DFT results

Compound & Symmetry & Functional & γ [mJ/(mol K²)] \\
\hline
Y$_{2}$V$_{2}$O$_{7}$ & C2/m & PBEsol+DMFT & 173.9 \\
CoNi$_{4}$Cu$_{2}$ & C2/m & PBEsol+DMFT & 118.02 \\